Computed values

HSE06@PBE gives rock-salt cesium fluoride ((001) in-plane biaxial strain of -1%) a calculated lowest direct bandgap of 7.675 eV.
optB86b-vdW predicts that NbBO4 [I41/amd] has a net magnetic moment μ of 0.00 μB/atom.
GGA-PBE gives B2NP [Pmc21] an enthalpy of formation of -0.38 eV per atom.
r²SCAN predicts that NaLi3Si4F20 [I41/a] has a ρ of 2.85 g cm⁻³, a decomposition energy ΔE_d (compound minus competing phases) of 47 meV/atom and an E_coh of 4.83 eV per atom.